{"compound": "BiMn2ScO6", "space_group": "R3", "method": "CHGNet 0.3.0 (machine-learned potential)", "unit cell volume (hexagonal axes) [Å³]": 368.8, "number of atoms in the cell": 30}
{"compound": "PbFr₂I₂Cl₂", "space_group": "No. 139", "method": "r²SCAN+rVV10", "unit cell volume (14 atoms) [Å³]": 615.2}
{"compound": "MnTaB", "space_group": "No. 189", "method": "DFT (r2SCAN)", "unit cell volume (9 atoms) [Å³]": 98.37}
{"compound": "ordered In₀.₅Ga₀.₅AlO₃", "space_group": "No. 8", "method": "DFT-PBE", "unit cell volume [Å³]": 223.8, "number of atoms in the cell": 20}
{"compound": "Al₃Cu₁₂Ge", "space_group": "No. 229", "method": "DFT (r2SCAN)", "unit cell volume [Å³]": 388.2, "number of formula units Z": 2, "volume per atom [Å³]": 12.13}
{"compound": "ilmenite-type sodium niobate", "space_group": "No. 148", "method": "PET-MAD-S 1.6 (machine-learned potential)", "unit cell volume (hexagonal axes) [Å³]": 382.8, "number of atoms in the cell": 30, "volume per atom [Å³]": 12.76}
{"compound": "CrZr₂Si₆", "space_group": "No. 21", "method": "MACE-MPA-0 (machine-learned potential)", "unit cell volume (Z = 2) [Å³]": 269.7}
{"compound": "SnGe₂C₄Si", "space_group": "No. 40", "method": "GFN1-xTB (tight binding)", "unit cell volume [Å³]": 391.3, "number of formula units Z": 4}